{"compound": "triclinic SrPt2O4 (strontium platinum oxide)", "space_group": "P-1, triclinic", "method": "r²SCAN", "energy above hull (E_hull) [meV atom⁻¹]": 0.0, "cohesive energy per atom [eV per atom]": 4.95, "N(E_F) [per eV per atom]": 0.20, "band value of the electronic specific heat coefficient [mJ/(mol K²)]": 3.22, "density ρ [g/cm^3]": 9.65, "SOC-corrected formation energy [eV per atom]": -1.460}